{"compound": "Al", "space_group": "Fm-3m", "system": "at 5 GPa", "method": "HSE06", "remark": "doubtful: it includes the strain energy of another functional's geometry", "ΔH relative to BCC [meV/atom]": -115.0}